Computed values

At the r2SCAN level, Nb5GaSi2 (space group I4/mcm) shows a per-atom electron population of the occupied Si(3p) states of 2.8 and a centroid of the occupied Si 3p PDOS (EF = 0) of -3.85 eV.